Computed values

compound  theory  remark  ΔE_form [eV atom⁻¹]
amorphous Mg-Si-Sr-O-N (cation ratio Mg:Si:Sr = 48:36:16, N/(N+O) = 0.2)  r2SCAN meta-GGA  a learned potential made the glass  -2.584
amorphous Si–Sb–Te (20 at.% Si, 25 at.% Sb and 55 at.% Te)  r2SCAN+D3  a learned potential made the glass  0.019
amorphous Ge24Sb17Si14Se22.5Te22.5  r2SCAN+D3  a learned potential made the glass  -0.033
amorphous SiAlOx (Si:Al = 74:26)  r2SCAN meta-GGA  a learned potential made the glass  -2.927
amorphous SiScLaOx (Si:Sc:La = 50:27:23)  r2SCAN meta-GGA  a learned potential made the glass  -3.319
amorphous As–S (26 at.% As and 74 at.% S)  r2SCAN+D3  a learned potential made the glass  -0.011
amorphous Si-Ta-O-N (cation ratio Si:Ta = 85:15, N/(N+O) = 0.29)  r2SCAN meta-GGA  a learned potential made the glass  -2.263
amorphous Si79Sc21 oxynitride with 28% N  r2SCAN meta-GGA  a learned potential made the glass  -2.465
amorphous As–S (59 at.% As and 41 at.% S)  r2SCAN+D3  a learned potential made the glass  0.000
amorphous Si-Sc-Mg-Al-O-N (cation ratio Si:Sc:Mg:Al = 68:14:10:8, N/(N+O) = 0.23)  r2SCAN meta-GGA  a learned potential made the glass  -2.554
amorphous Si53Al47 oxide  r2SCAN meta-GGA  a learned potential made the glass  -2.974